DFT results

- monoclinic Sn3Si3N8 [No. 5], neutral V_{N} center (site 1 of 4), 28-atom simulation cell: mBEEF net spin moment of the cell 1 μB, largest spin moment on one atom 0.148 μB
- rhombohedral Ba2BiSbO6 [No. 148], Zn_{Bi} center, 1 in every 4 substituted: DFT (PBEsol) (remark: doubtful) net spin moment of the cell 0.380 μB, largest spin moment on one atom 0.022 μB